When IrRh2NiAl4 [R-3m] is calculated with MACE-MPA-0 (machine-learned potential), the conventional cell volume (hexagonal axes) is 319.8 Å³ and the number of formula units Z is 3.
We ran DFT-HSE06 on TiSiC2 [P-4m2] and found that its volume of the conventional unit cell (Z = 1) is 46.60 Å³ and its volume per atom is 11.65 Å³.
When C4H6O5N6 [P21] is calculated with r2SCAN+rVV10, the volume of the conventional unit cell (Z = 2) is 396.1 Å³ and the volume per atom is 9.430 Å³.
We ran vdW-DF2 on MgMoSe4 [P2/c] and found that its cell volume (Z = 2) is 309.9 Å³.